Calculated properties

Formula	Symmetry	Theory	Remark	Result
ZnSn(BO3)2	No. 148	r2SCANh	-	net moment per formula unit 0.00 μB
tetragonal barium tungsten oxide	-	B3LYP	-	magnetic moment 0.00 μB per formula unit
Ag2ZnSnTe4	I-4	r2SCAN+rVV10	-	magnetic moment per formula unit 0.00 μB
ReNiSn	P-43m	rMS-RPBEl	-	net magnetic moment 0.36 μB per formula unit
Co3PtNi2	I41/amd	LDA+SOC	another spin order may be lower	net magnetic moment 6.49 μB/formula unit
Sc5Ge2Sb2	No. 64	r2SCAN+rVV10	the magnetic order is undecided	magnetic moment 0.67 μB/formula unit
Cs3IrO4	No. 139	r2SCAN	-	net magnetic moment per formula unit 0.00 μB
FeCoP	P-62m	OFR2	-	total magnetic moment 2.10 μB per formula unit
rhombohedral germanium(II) selenide	No. 160	r2SCAN+rVV10	-	total spin moment 0.00 μB per formula unit
KCuGaF6	C2	PBEsol+U	another spin order may be lower	magnetic moment 1.00 μB per formula unit
Rb3Cd2Br2F5	No. 139	r2SCAN	-	magnetic moment per formula unit 0.00 μB
Bi2Ga2Cr2O9	No. 55	r2SCAN+U	-	total magnetic moment 0.00 μB/formula unit